Compound, Symmetry, Functional, Remark, Result
"a-ZrO2 with a largely disordered AlBe overlayer, interfacial oxygen 2 nm⁻²", -, r2SCAN meta-GGA, a learned potential made the glass; this method failed its lab check, effective work function 3.418 eV
C8H4O4Sn, "C2, #5", r2SCAN meta-GGA, -, refractive indices for light polarised (along b) 1.744; refractive indices for light polarised (at θ = 17° from z and φ = 180° from x) 1.763; refractive indices for light polarised (at θ = 73° from z and φ = 0° from x) 1.980